HfZr7C5N3 (space group No. 8) | DFT (PBE) | cell volume (32 atoms) 406.5 Å³
Mg4GeSi (space group No. 166) | r2SCAN meta-GGA | cell volume (hexagonal axes) 382.3 Å³ | number of atoms in the cell 18
BaRu2Ge2 (space group P6222) | r2SCAN meta-GGA | cell volume 324.1 Å³ | number of atoms in the cell 15
Ga4N2PAs (space group No. 121) | PET-MAD-S 1.6 (machine-learned potential) | cell volume 255.5 Å³ | number of formula units Z 2 | volume per atom 15.97 Å³
TiFe2Zn20 (space group No. 227) | SevenNet-0 (machine-learned potential) | cell volume (184 atoms) 2668 Å³
Ba2PtIrSb2 (space group No. 187) | HSE06 hybrid DFT | cell volume (6 atoms) 176.3 Å³ | volume per atom 29.38 Å³
Ba2CoF6 (space group No. 139) | r2SCAN meta-GGA | cell volume 268.9 Å³ | number of formula units Z 2 | volume per atom 14.94 Å³
elemental nitrogen (N) (space group No. 194) | rev-vdW-DF2 (remark: doubtful: two programs disagree under rev-vdW-DF2) | cell volume 87.95 Å³ | number of atoms in the cell 4
Ga3AlAsP2Sb (space group No. 8) | PET-OMAD-S (machine-learned potential) | cell volume 363.7 Å³ | number of formula units Z 2
K2AgYBr6 (space group No. 14) | r2SCAN+rVV10 | cell volume 622.8 Å³ | number of formula units Z 2 | volume per atom 31.14 Å³
HfTi2NbO8 (space group Cmmm) | CHGNet 0.3.0 (machine-learned potential) | cell volume (Z = 2) 279.0 Å³
ScGa2AlN4 (space group R-3m) | PET-MAD-S 1.6 (machine-learned potential) | cell volume (hexagonal axes) 229.7 Å³ | number of formula units Z 3 | volume per atom 9.570 Å³
RbCuO (space group No. 141) | r2SCAN meta-GGA | cell volume 572.4 Å³ | number of atoms in the cell 24
Y3RuAl3Ge2 (space group No. 189) | DFT (PBE) | cell volume (9 atoms) 179.6 Å³
Ta4Nb2C3 (space group No. 156) | r2SCAN meta-GGA | cell volume 125.2 Å³ | number of atoms in the cell 9
Ca2FeWO6 (space group No. 1) | r2SCAN+U | cell volume (Z = 1) 120.0 Å³
InGaO3 (space group No. 148) | PBE+D3(BJ) | cell volume (hexagonal axes) 346.3 Å³ | number of formula units Z 6 | volume per atom 11.54 Å³
Ti2AgAu3 (space group No. 74) | DFT (PBEsol) | cell volume 397.4 Å³ | number of atoms in the cell 24 | volume per atom 16.56 Å³
Nb2AlW12 (space group No. 87) | r2SCAN meta-GGA | cell volume (30 atoms) 481.5 Å³
CsPbIClBr (space group No. 47) | PET-MAD-S 1.6 (machine-learned potential) | cell volume 214.6 Å³ | number of atoms in the cell 5
HfTa2N5 (space group Cmcm) | r2SCAN meta-GGA | cell volume (32 atoms) 425.6 Å³
YPtAs (space group No. 186) | r2SCAN meta-GGA | cell volume (6 atoms) 121.6 Å³
Mn2CuAuIn8 (space group No. 89) | PET-OMat-S (machine-learned potential) | cell volume 249.0 Å³ | number of formula units Z 1
Sc2Zr2SiGe3As4 (space group No. 42) | HSE12s | cell volume (48 atoms) 897.4 Å³ | volume per atom 18.70 Å³